First-principles data

Task: estimate the r2SCAN result for Sc₂MnSe₂S₂ in Imma.
Answer: net moment 0.00 μB/formula unit

Task: estimate the r2SCAN result for PuCe₄S₁₀ in I4/m.
Answer: net moment 0.00 μB/formula unit

Task: estimate the r2SCAN result for Ga₅Cu₃Lu₂ in P-4m2.
Answer: net moment 0.00 μB/formula unit

Q: What does HSE06+D3 give for K₇AsS₂ in P6₃/mmc?
A: The net moment is 0.00 μB/formula unit.

Task: estimate the optB86b-vdW result for HgP2 in P63/mmc.
Answer: net moment 0.00 μB/formula unit

Q: What does r2SCAN+SOC give for C₁₂H₁₁Cl₃CoN₆ in P-1 (remark: another spin order may be lower)?
A: The net moment is 3.00 μB/formula unit.

Q: What does HSE12s give for Al₄Co₈ScZr₃ in Pm-3m (remark: another spin order may be lower)?
A: The net moment is 10.62 μB/formula unit.

Task: estimate the PBE+U result for MnCr₂Li₃O₆ in P-1.
Answer: net moment 0.00 μB/formula unit

Q: What does r2SCAN give for Fe7Ni in I4/mmm?
A: The net moment is 19.81 μB/formula unit.

Q: What does r2SCAN give for Be₂NaRbF₆ in P2₁?
A: The net moment is 0.00 μB/formula unit.

Q: What does r2SCAN give for CuMnSc₂Si₄ in Amm2 (remark: another spin order may be lower)?
A: The net moment is 2.34 μB/formula unit.

Q: What does rev-vdW-DF2 give for PbSb₄Te₇ in P-3m1?
A: The net moment is 0.00 μB/formula unit.

Task: estimate the r2SCAN result for Zr₁₉O₄N₁₇ in R3m (remark: the magnetic order is undecided).
Answer: net moment 0.57 μB/formula unit

Q: What does r2SCAN+rVV10 give for Pb₃TlS₃F in R3m?
A: The net moment is 0.00 μB/formula unit.

Q: What does r2SCAN give for MoSnHfO₆ in P4₂nm?
A: The net moment is 0.00 μB/formula unit.

Q: What does r2SCAN+U give for ScNi₂BiO₆ in Pmc2₁ (remark: the magnetic order is undecided)?
A: The net moment is 2.0 μB/formula unit.

Q: What does HLE17 give for V₂GaCrO₈ in C2/m (remark: another spin order may be lower)?
A: The net moment is 3.00 μB/formula unit.

Q: What does r2SCAN give for Pt₂₀Co₄BP₃ in P4/mmm (remark: the magnetic order is undecided)?
A: The net moment is 0.00 μB/formula unit.

Task: estimate the r2SCAN result for Pr₄Sb₃Se in P2/c (remark: 4f moments left out).
Answer: net moment 0.00 μB/formula unit

Task: estimate the HSE06 result for GaRh₂U₂ in P4/mbm (remark: another spin order may be lower).
Answer: net moment 4.09 μB/formula unit

Task: estimate the r2SCAN result for RuW₂C in P6₃/mmc.
Answer: net moment 0.00 μB/formula unit

Task: estimate the r2SCANh result for CuAu-ordered InAgSe₂ in P-4m2.
Answer: net moment 0.00 μB/formula unit

Q: What does r2SCAN give for Ni₄PtCo in P2/m (remark: another spin order may be lower)?
A: The net moment is 5.47 μB/formula unit.

Q: What does r2SCAN give for ZnSrSbAs in P4/nmm?
A: The net moment is 0.00 μB/formula unit.